DFT results

* TiMn2Pt8 (C2/m): r2SCAN meta-GGA energy above the ground-state hull 90 meV atom⁻¹, cohesive energy 5.76 eV atom⁻¹, electronic density of states at the Fermi level N(E_F) 0.73 per eV per atom, bare electronic specific heat coefficient γ 18.8 mJ/(mol K²), mass per unit volume 17.23 g/cc, DFT+SOC formation energy -0.597 eV atom⁻¹
* BaZnSbF (P4/nmm): PBEsol, quasi-harmonic to first order, at constant pressure, with the electrons' part, if any molar heat capacity C_p at 300 K using the PBEsol functional 98.4 J/(mol K)
* W3Ir (Pm-3n): DFT (PBEsol) min. optical phonon freq. at Γ (imag. as negative) 88.50 cm^-1, directionally averaged linear coefficient of thermal expansion (CTE) at 300 K 6.263 ppm/K, mode-averaged Grüneisen parameter at T = 300 K 2.395, heat capacity C_p at 300 K 100.04 J/(mol K), entropy at 298.15 K 156.24 J/(mol K)
* YSc3(BO3)4 (P-1): r2SCAN meta-GGA constant-volume heat capacity (Cv, 50 K) 30 J/(mol K), constant-volume heat capacity (Cv, 100 K) 112 J/(mol K), constant-volume heat capacity (Cv, 200 K) 240 J/(mol K), constant-volume heat capacity (Cv, 298 K) 316 J/(mol K), constant-volume heat capacity (Cv, 600 K) 424 J/(mol K), constant-volume heat capacity (Cv, 1000 K) 468 J/(mol K)
* Nb2VAu (Ama2), on the lattice of Nb2VRh: PBEsol+DMFT Sommerfeld parameter γ 27.140 mJ/(mol K²)
* Ba3Ta2O7 (I4/mmm): r2SCAN, harmonic, at constant volume harmonic vibrational heat capacity at 298 K calculated with r2SCAN 250 J/(mol K)
* MgZn2Se3 (P3m1): DFT (PBEsol) min. optical phonon freq. at Γ (imag. as negative) 43.17 cm^-1, mean high-frequency relative permittivity 6.456, directionally averaged linear coefficient of thermal expansion (CTE) at 300 K 6.084 ppm/K, mode-averaged Grüneisen parameter at T = 300 K 0.645, heat capacity C_p at 300 K 141.00 J/(mol K), entropy at 298.15 K 213.00 J/(mol K)
* Y6IrAs2 (P-62m): r2SCAN+rVV10 energy above the ground-state hull 83 meV atom⁻¹, cohesive energy 5.41 eV atom⁻¹, electronic density of states at the Fermi level N(E_F) 0.36 per eV per atom, bare electronic specific heat coefficient γ 7.56 mJ/(mol K²), mass per unit volume 6.51 g/cc, DFT+SOC formation energy -0.983 eV atom⁻¹